Computed values

formula & functional & calculated band gap of the nonpolar reference structure [eV] \\
\hline
orthorhombic SiP & r²SCAN+rVV10 & 1.46 \\